- CdNa2Ge2Se6 (Cc): HSE06 unit cell volume (44 atoms) 1252 Å³
- TlS (I4/mcm): GGA-PBE cell volume 446.1 Å³, number of formula units Z 8
- CuTi4Ge (I422): r²SCAN cell volume (12 atoms) 191.8 Å³
- Zn2Ag2LaNa (Cm): GGA-PBE conventional cell volume (Z = 2) 270.6 Å³
- α-Al2SrO4: AM05 unit cell volume 386.4 Å³, number of atoms in the cell 28
- CuTlF3 (I4/mcm): r2SCAN+rVV10 conventional cell volume 279.8 Å³, number of atoms in the cell 20
- AlBAs2 (Pmn2_1): r²SCAN unit-cell volume (8 atoms) 143.9 Å³, volume per atom 17.99 Å³
- ZnSnSe2 (R3m): r2SCAN+rVV10 unit-cell volume (hexagonal axes) 325.2 Å³, number of atoms in the cell 12
- VCuF6 (R-3): B3PW91 unit cell volume (hexagonal axes, 24 atoms) 327.4 Å³
- AgYCa2Se4 (P2/m): SCAN unit cell volume 200.3 Å³, number of formula units Z 1
- Pd2AgGa (P4/mmm): GGA-PBEsol conventional cell volume (Z = 1) 59.40 Å³
- UCrGa2 (P21/m): r²SCAN conventional cell volume (8 atoms) 136.0 Å³
- B2 RhAl (Pm-3m): GGA-PBEsol unit cell volume (2 atoms) 26.27 Å³
- alpha-Ti (P6_3/mmc): r²SCAN unit cell volume 34.62 Å³, number of atoms in the cell 2
- Cs2HfClBr5 (I4mm): PET-MAD-S 1.6 (machine-learned potential) conventional cell volume (Z = 2) 639.5 Å³
- chalcopyrite CuBSe2 (I-42d): vdW-DF-cx unit cell volume 277.8 Å³, number of atoms in the cell 16, volume per atom 17.36 Å³
- Ag2Ca2F7 (C2/m): r²SCAN unit cell volume 411.8 Å³, number of formula units Z 2, volume per atom 18.72 Å³
- AgMo (P4/mmm): GGA-PBEsol volume of the unit cell (2 atoms) 31.38 Å³
- Zr3HfSiC2 (Cmcm): r²SCAN unit-cell volume (28 atoms) 448.1 Å³
- Ni3PtFe8 (P-3m1): SevenNet-0 (machine-learned potential) conventional cell volume (12 atoms) 142.2 Å³
- ZnHg4SeTe4 (R3m): revPBE+D3(BJ) volume of the unit cell (hexagonal axes) 978.5 Å³, number of atoms in the cell 30, volume per atom 32.62 Å³
- Al2SmGe2 (P-3m1): r²SCAN cell volume (Z = 1) 106.1 Å³
- HgNa2 (I4/mcm): LDA volume of the conventional unit cell (Z = 4) 303.9 Å³
- HfTaC2 (P-3m1): GGA-PBEsol volume of the unit cell (Z = 1) 48.86 Å³